orthorhombic In2BiSe4I (Pnma, #62) / AMSET (on r2SCAN's bands) / μ_n in the cell: 14.2 cm² V⁻¹ s⁻¹ / hole mobility in the cell: 2.4 cm² V⁻¹ s⁻¹